{"compound": "CaAl2Ge2", "space_group": "P-3m1", "method": "DFT-PBEsol", "net moment [μB per atom]": 0.00}
{"compound": "Zr3FeZn2", "space_group": "P4/mmm", "method": "DFT (r2SCAN)", "density [g/cm³]": 7.16}